First-principles data

| compound | symmetry | method | unit cell volume [Å³] | number of atoms in the cell | volume per atom [Å³] |
|---|---|---|---|---|---|
| AgCuHgSiTe₄ | I4̄ | HSEsol | 459.4 | 16 | 28.71 |